Calculated properties

Cu8 Pt2 Rh1 [C2/m] by r²SCAN -> volume of the conventional unit cell 274.8 Å³, number of formula units Z 2, volume per atom 12.49 Å³
Cu3 In1 O6 [Ia-3] by r²SCAN -> unit-cell volume (Z = 8) 867.2 Å³, volume per atom 10.84 Å³
O5 Ta1 V1 [Cc] by r²SCAN+U+rVV10 -> unit cell volume (28 atoms) 308.8 Å³, volume per atom 11.03 Å³
FeAg3 [Pm-3m] by EAM (force field) (remark: not the ground state) -> unit cell volume 63.99 Å³, number of formula units Z 1
MnAu2Ag6 [P-1] by MACE-MPA-0 (machine-learned potential) -> unit cell volume 159.5 Å³, number of formula units Z 1, volume per atom 17.73 Å³
L10 CoPt by MEAM (force field) -> unit cell volume (2 atoms) 27.01 Å³
In2 Te3 [R-3m] by HSE06+D3 -> conventional cell volume (hexagonal axes) 432.6 Å³, number of atoms in the cell 15
Ga2 Pd2 Sc1 [P-3m1] by LDA -> conventional cell volume 83.71 Å³, number of formula units Z 1
Ga4AlP3As2 [F222] by SG4 -> volume of the unit cell 839.6 Å³, number of atoms in the cell 40
Cu5 Pd6 Ta1 [Cmmm] by r²SCAN -> volume of the conventional unit cell (24 atoms) 329.3 Å³
Co8 Ti1 [C2/m] by r²SCAN (remark: doubtful) -> volume of the unit cell 202.7 Å³, number of atoms in the cell 18
Al1 Pt5 [P4/mmm] by MS1 -> conventional cell volume (6 atoms) 87.20 Å³
As1 Mn1 Ni1 [P-62m] by r²SCAN -> unit cell volume 123.1 Å³, number of atoms in the cell 9
ordered CdSn0.5Ge0.5As2 [I-42m] by HSE -> unit cell volume (16 atoms) 429.2 Å³
Pb1 S1 Se1 Te2 Zn3 [Cm] by r²SCAN+SOC -> unit cell volume 437.5 Å³, number of formula units Z 2
Ag1 O6 Te1 Tl2 [R3] by r²SCAN -> unit cell volume (hexagonal axes) 436.5 Å³, number of formula units Z 3
Li2InGaSe2Te2 [Aem2] by HSE -> conventional cell volume 905.1 Å³, number of atoms in the cell 32
Au1 Cu3 Sn4 [P2/m] by SevenNet-0 (machine-learned potential) -> cell volume 163.0 Å³, number of formula units Z 1
Ga1 S2 Sb3 Se2 Te2 [Cm] by r²SCAN+D3(BJ) -> conventional cell volume 552.3 Å³, number of formula units Z 2, volume per atom 27.62 Å³
B31 NiSi by GGA-PBE -> volume of the unit cell (8 atoms) 97.77 Å³
Cu2 Mg1 Sc1 [Immm] by HSE12s -> volume of the conventional unit cell (Z = 2) 133.4 Å³
Dy1 Mn2 O6 [P-31m] by r²SCAN (remark: not the ground state) -> unit cell volume 99.68 Å³, number of atoms in the cell 9
Br4 Ca1 Na2 [I4/mmm] by HSE -> volume of the unit cell (14 atoms) 490.5 Å³
Ge8 Si7 Sn1 [Pm] by PET-OMat-S (machine-learned potential) -> cell volume 365.1 Å³, number of formula units Z 1